formula & space group & system & method & remark & result & lab value \\
\hline
InAgTeS & No. 9 & electrons & r2SCAN with spin–orbit coupling & The undoped crystal's own electrons and holes change the coefficient by 10 μV/K or more up to 10¹⁸ per cm³ at 900 K, and the second set's often at heavier doping and lower temperature too. Those values hang on the gap, and on giving electrons and holes the same relaxation time. r2SCAN usually makes a gap too narrow. HSE06 gives these bands a gap of 1.09 eV & (PF/τ)_max (300 K) 1.2 ×10¹⁰ W/(m K² s); (PF/τ)_max (600 K) 3.3 ×10¹⁰ W/(m K² s); (PF/τ)_max (900 K) 6.0 ×10¹⁰ W/(m K² s) & - \\
Hf3SSeTe4 & No. 156 & - & r2SCAN+rVV10 & - & lowest zone-center optical phonon frequency (negative if imaginary) 16.64 1/cm & - \\
CrK2O4 & No. 62 & - & HSE06+D3 & - & ΔH_f -1.92 eV atom⁻¹ & formation enthalpy -1403.7 kJ/mol (298 K) \\
Os7U4Si6 & No. 229 & - & the free ion's multiplets & - & theoretical free-ion effective moment per f ion at room temperature 3.7 Bohr magnetons & - \\
Ca4Mn4O11 & P21 & - & r2SCAN+U & - & ⟨q_Bader⟩(Ca) 1.59 e; ⟨q_Bader⟩(Mn) 1.87 e; ⟨q_Bader⟩(O) -1.26 e & - \\
MnMg2SbO6 & No. 1 & - & r2SCAN+U & - & magnetization M 0.00 μB per atom & - \\
I-42d AgInTe2(110) on P63/mmc MoTe2(0001) & - & - & r2SCAN+rVV10 with HSE06 band edges & - & valence-band edge of AgInTe2 above that of MoTe2 -0.11 eV; conduction-band edge of AgInTe2 above that of MoTe2 -0.52 eV & - \\
Fe12Y2As7 & No. 174 & - & DFT-r2SCAN & - & nearest-neighbour Fe–As distance 2.39 Å; nearest-neighbour Y–As distance 2.87 Å & - \\
BaO(100) covered by CaS(100) & - & - & r2SCAN+rVV10 & - & interfacial work of separation 0.927 J/m^2; shortest film–substrate distance 2.65 Å; interfacial dipole energy 2.31 eV & - \\
NaGe3AsP2 & Pmc21 & - & DFT-r2SCAN & - & E_above_hull 3 meV per atom; cohesive energy (E_coh) 3.41 eV atom⁻¹; density ρ 3.84 g/cm3 & - \\
RuPrO3 & No. 62 & - & DFT-r2SCAN & - & C11 296 GPa; C12 160 GPa; C13 181 GPa; C22 331 GPa; C23 133 GPa; C33 231 GPa & - \\
FeMnTi2 & No. 123 & P4/mmm-ordered, unlike-pair fraction 67% & DFT-PBEsol & - & energy relative to the ordered Fm-3m structure -3.138 meV per atom & - \\